First-principles data

## YNiSi in Pnma, 600 K
r2SCAN meta-GGA results
phonon frequency below which 50% of the heat is carried: 63 cm^-1
phonon frequency below which 90% of the heat is carried: 129 cm^-1

## Ca2VO3 in P-3m1, 300 K
r²SCAN+U results
phonon frequency below which 50% of the heat is carried: 133 cm^-1
phonon frequency below which 90% of the heat is carried: 263 cm^-1

## MgFeIrO6 in P-31c, 300 K
r²SCAN+U results
phonon frequency below which 50% of the heat is carried: 65 cm^-1
phonon frequency below which 90% of the heat is carried: 181 cm^-1

## Na2NiO2 in Cmc21, at 600 K
r²SCAN+U results
phonon frequency below which 50% of the heat is carried: 117 cm^-1
phonon frequency below which 90% of the heat is carried: 300 cm^-1

## Ca6PdO8 in Fm-3m, 300 K
r2SCAN meta-GGA results
phonon frequency below which 50% of the heat is carried: 79 cm^-1
phonon frequency below which 90% of the heat is carried: 234 cm^-1

## Zn2As2O7 in C2/c, 300 K
r2SCAN meta-GGA results
phonon frequency below which 50% of the heat is carried: 46 cm^-1
phonon frequency below which 90% of the heat is carried: 172 cm^-1

## Ba6Te2Se3S in C2/m, at 600 K
r²SCAN+rVV10 results
phonon frequency below which 50% of the heat is carried: 36 cm^-1
phonon frequency below which 90% of the heat is carried: 77 cm^-1

## Mg3WN4 in Pmn21, 300 K
r2SCAN meta-GGA results
phonon frequency below which 50% of the heat is carried: 69 cm^-1
phonon frequency below which 90% of the heat is carried: 197 cm^-1

## ZnInGaTe2Se2 in P1, 300 K
r²SCAN+rVV10 results
phonon frequency below which 50% of the heat is carried: 31 cm^-1
phonon frequency below which 90% of the heat is carried: 57 cm^-1

## Ti2Ge3Si in C2221, at 300 K
r2SCAN meta-GGA results
phonon frequency below which 50% of the heat is carried: 62 cm^-1
phonon frequency below which 90% of the heat is carried: 146 cm^-1

## NdP5 in P21/m, 600 K
r2SCAN meta-GGA results
phonon frequency below which 50% of the heat is carried: 53 cm^-1
phonon frequency below which 90% of the heat is carried: 138 cm^-1

## ordered Zr0.125Ti0.875N in Fm-3m, 600 K
r2SCAN meta-GGA results
phonon frequency below which 50% of the heat is carried: 129 cm^-1
phonon frequency below which 90% of the heat is carried: 185 cm^-1

## defect chalcopyrite CdAl2Te4, 300 K
r²SCAN+rVV10 results
phonon frequency below which 50% of the heat is carried: 29 cm^-1
phonon frequency below which 90% of the heat is carried: 68 cm^-1

## TiAl3 in I4/mmm, 300 K
r2SCAN meta-GGA results
phonon frequency below which 50% of the heat is carried: 199 cm^-1
phonon frequency below which 90% of the heat is carried: 290 cm^-1

## LaPS in Pnma, at 600 K
r2SCAN meta-GGA results
phonon frequency below which 50% of the heat is carried: 58 cm^-1
phonon frequency below which 90% of the heat is carried: 140 cm^-1

## BaCrP2O7 in P-1, at 600 K
r²SCAN+U results
phonon frequency below which 50% of the heat is carried: 57 cm^-1
phonon frequency below which 90% of the heat is carried: 559 cm^-1

## MoO3 in Pc, 300 K
r2SCAN meta-GGA results
phonon frequency below which 50% of the heat is carried: 84 cm^-1
phonon frequency below which 90% of the heat is carried: 262 cm^-1

## FePSe in P21/c, at 600 K
r2SCAN meta-GGA results
phonon frequency below which 50% of the heat is carried: 110 cm^-1
phonon frequency below which 90% of the heat is carried: 248 cm^-1

## Mn3SnO8 in P63mc, 300 K
r²SCAN+U results
phonon frequency below which 50% of the heat is carried: 74 cm^-1
phonon frequency below which 90% of the heat is carried: 175 cm^-1

## Mn3Sn2 in Pnma, at 600 K
r2SCAN meta-GGA results
phonon frequency below which 50% of the heat is carried: 41 cm^-1
phonon frequency below which 90% of the heat is carried: 116 cm^-1

## MgAl2TeO6 in C2/c, 600 K
r2SCAN meta-GGA results
phonon frequency below which 50% of the heat is carried: 69 cm^-1
phonon frequency below which 90% of the heat is carried: 269 cm^-1

## C40 TiSi2, 300 K
r2SCAN meta-GGA results
phonon frequency below which 50% of the heat is carried: 140 cm^-1
phonon frequency below which 90% of the heat is carried: 267 cm^-1

## CdAs2 in Pna21, at 600 K
r²SCAN+rVV10 results
phonon frequency below which 50% of the heat is carried: 25 cm^-1
phonon frequency below which 90% of the heat is carried: 80 cm^-1

## Ca2MnWN4 in Pmn21, at 300 K
r2SCAN meta-GGA results
phonon frequency below which 50% of the heat is carried: 55 cm^-1
phonon frequency below which 90% of the heat is carried: 144 cm^-1